Calculated properties

GeSi4As4 (space group I-4, tetragonal) / r2SCANh / unit-cell volume (Z = 2): 393.7 Å³
WCuF8 (space group C2/c, monoclinic) / r2SCAN+rVV10 / cell volume V: 486.0 Å³ / number of formula units Z: 4 / volume per atom: 12.15 Å³
Cs2Hg3Sn2S8 (space group P-1) / PBEsol / volume of the conventional unit cell (Z = 1): 434.5 Å³ / volume per atom: 28.97 Å³
URb2Br2Cl4 (space group C2/m, monoclinic) / r2SCAN+U / volume of the conventional unit cell: 623.7 Å³ / number of formula units Z: 2
Li2Ga2SeTe3 (space group C2) / HSE06 / volume of the conventional unit cell: 450.9 Å³ / number of formula units Z: 2 / volume per atom: 28.18 Å³
CsNa(BH4)2 (space group R-3m) / r²SCAN / volume of the conventional unit cell (hexagonal axes): 434.9 Å³ / number of atoms in the cell: 36
rock-salt gallium telluride / LDA / cell volume V (8 atoms): 195.2 Å³
Sn2SrAs2 (space group R-3m, rhombohedral) / r2SCAN+rVV10 / volume of the unit cell (hexagonal axes): 412.7 Å³ / number of formula units Z: 3
ScRuGe (space group P-62m) / r²SCAN / unit cell volume (Z = 3): 145.0 Å³
Cd4MgGe2Te4Se3 (space group P3m1, trigonal) / r²SCAN / cell volume V (Z = 1): 418.3 Å³
AuLaO2 (space group Pnnm, orthorhombic) / MACE-MPA-0 (machine-learned potential) / unit cell volume: 139.6 Å³ / number of formula units Z: 2 / volume per atom: 17.44 Å³
RuRh (space group Pmmn) / AM05 / cell volume (Z = 2): 53.30 Å³
Zn2Mg6TeSe2S5 (space group P-4m2, tetragonal) / r²SCAN / unit-cell volume: 381.4 Å³ / number of formula units Z: 1
HfBa4As4 (space group P-43n, cubic) / r2SCAN+rVV10 / conventional cell volume (72 atoms): 2516 Å³
Ag2ZnSiSe2Te2 (space group C2) / HSE06 / cell volume V (Z = 2): 434.2 Å³ / volume per atom: 27.14 Å³
BiAu2Ag4 (space group Cmcm, orthorhombic) / r²SCAN / unit-cell volume (28 atoms): 551.6 Å³ / volume per atom: 19.70 Å³